Formula & Symmetry & System & Method & Energy relative to the unstrained structure [meV/atom] & ⟨σ_∥⟩ (tension positive) [GPa] \\
\hline
HfGe2 & Cmcm & +1.5% biaxial strain in the (001) plane & PET-MAD-S 1.6 (machine-learned potential) & 4.344 & 2.598 \\